Formula  Space group  Method  Remark  Result  lab value
RuIrP  F-43m  r2SCAN  -  computed Eg 0.00 eV  -
F6 H3 N1  P2₁  r2SCAN+rVV10  -  ΔEf -1.23 eV per atom  -
Ta3Mo  P4/mmm  CHGNet 0.3.0 (machine-learned potential)  -  elastic tensor component C44 27.94 GPa; ν (Hill average) 0.434; vL (polycrystal) 3.908 km s⁻¹; isotropic aggregate VS 1.330 km s⁻¹; θD from elastic constants 173.1 K  -
Ge1 Li3  C2/m  PBE  -  ΔEf -0.35 eV per atom  -
CdTe (cadmium(II) telluride)  -  revTPSS  -  computed minimum direct band gap 0.888 eV  band gap 1.47 eV (300 K)
N2 O1 S3  P2₁  r2SCAN+D4  -  ΔEf 0.12 eV per atom  -
Fe2 Mn1 S4 Ti1  P-42m  r2SCAN  -  cell volume per atom 21.6 Å³/atom  -
K2 O8 P2 Zr1  P-3  r2SCAN  without LO-TO splitting  maximum zone-center phonon frequency (no LO-TO splitting) 1187 cm-1  -